Simulation summary

Calculations on magnesium difluoride in P-31m with r2SCAN meta-GGA yield a net magnetic moment per formula unit of 0.00 μB.